Compound; Symmetry; Functional; Total magnon bandwidth W_mag [meV]
Ba2InTiS5; Cmc2_1; r2SCAN+rVV10; 79